Calculated properties

[SCAN] delafossite AgInO2 (R-3m), +1% biaxial strain in the (0001) plane (remark: doubtful): orientationally averaged effective hole mass (harmonic average) = 1.276 m_e
[GLLB-SC] tetragonal Al2BInN4 (No. 111), +2% strain along [001], no Poisson relaxation: orientationally averaged effective hole mass (harmonic average) = 0.596 m_e
[RPBE+D3(BJ)] AlN, (0001) plane strained biaxially by +2%, remaining dimensions unchanged: orientationally averaged effective hole mass (harmonic average) = 0.648 m_e
[GFN1-xTB (tight binding)] orthorhombic ordered W0.25Mo0.75S2 (No. 44) (remark: doubtful): orientationally averaged effective hole mass (harmonic average) = 1.195 m_e